| Crystal | Space group | Method | Vibrational entropy (50 K) [J/(mol K)] | Vibrational entropy (100 K) [J/(mol K)] | Vibrational entropy (200 K) [J/(mol K)] | Vibrational entropy (298 K) [J/(mol K)] | Vibrational entropy (600 K) [J/(mol K)] | Vibrational entropy (1000 K) [J/(mol K)] | lab value |
|---|---|---|---|---|---|---|---|---|---|
| PdPt2F9 | C2 | r²SCAN | 42 | 110 | 232 | 325 | 515 | 664 | - |
| stannous hydrogen phosphate (SnHPO4) | P2₁/c | r²SCAN+rVV10 | 14.0 | 40.6 | 88.2 | 126.7 | 214.2 | 291.2 | - |
| Sr₃DyRhO₆ | R-3c | r²SCAN | 16 | 67 | 170 | 255 | 428 | 564 | - |
| Zr₃Rh₄ | R-3 | r²SCAN | 31.5 | 96.6 | 196.7 | 262.5 | 381.5 | 470.4 | - |
| Na₃Fe₂S₄ | Pnma | r²SCAN | 27.9 | 92.7 | 205.2 | 284.4 | 434.7 | 547.2 | - |
| gadolinium titanate pyrochlore (Gd2Ti2O7) | - | r²SCAN | 30 | 75 | 167 | 245 | 412 | 547 | - |
| Ca3Co(SeO3)4 | I41/a | r²SCAN+U | 56 | 160 | 340 | 482 | 780 | 1022 | - |
| Nd2MgCu2 | P4/mbm | r²SCAN | 33.5 | 89.0 | 164.5 | 212.0 | 298.0 | 361.5 | - |
| RbYbO₂ | R-3m | r²SCAN | 11.6 | 36.4 | 79.6 | 112.4 | 177.2 | 226.8 | - |
| r-boron nitride (BN) | - | r²SCAN+rVV10 | 0.6 | 2.6 | 8.0 | 14.4 | 33.4 | 53.6 | BN (phase not stated): standard entropy = 14.81 J/(mol K) (298.15 K) |
| gadolinium orthoniobate (GdNbO4) | C2/c | r²SCAN | 7.8 | 31.2 | 80.4 | 121.8 | 211.2 | 284.4 | - |
| Ba₂Ag₂ThSe₅ | C2/m | r²SCAN+rVV10 | 82 | 197 | 350 | 446 | 618 | 745 | - |
| YbGa | Pm-3m | r²SCAN | 17.0 | 41.4 | 72.8 | 92.0 | 126.6 | 152.0 | - |
| SrVO₃ | I4/mcm | r²SCAN+U | 6.0 | 25.0 | 68.5 | 105.0 | 182.0 | 243.5 | - |
| NbFeSb | F-43m | r²SCAN | 4.8 | 22.2 | 57.9 | 84.0 | 134.1 | 171.6 | - |
| Sr₂ScMoO₆ | P2₁/c | r²SCAN+U | 15 | 58 | 148 | 221 | 375 | 498 | - |
| CoMnAsO6 | C2/c | r²SCAN+U | 3.6 | 19.8 | 72.9 | 126.9 | 254.7 | 362.7 | - |
| Cu₂Sc₂O₅ | Pna2₁ | r²SCAN | 8.1 | 36.0 | 105.3 | 169.2 | 306.0 | 415.8 | - |
| SiAsSe3 | R-3 | r²SCAN+rVV10 | 30.5 | 73.5 | 137.5 | 181.5 | 264.5 | 327.0 | - |
| SmVO₃ | Pnma | r²SCAN+U | 6.0 | 22.5 | 62.0 | 97.0 | 173.0 | 234.5 | - |
| Y(SeO₃)F | P2₁/c | r²SCAN | 9.0 | 34.2 | 87.0 | 129.6 | 220.8 | 294.0 | - |
| Na₂ZnB₆O₁₁ | C2/c | r²SCAN | 24 | 82 | 196 | 294 | 534 | 756 | - |
| Cs₃SbSe₃ | P2₁3 | r²SCAN+rVV10 | 100.1 | 191.8 | 302.4 | 370.3 | 490.7 | 579.6 | - |
| SrIn₂SnO₆ | R-3 | r²SCAN | 17 | 57 | 140 | 212 | 366 | 489 | - |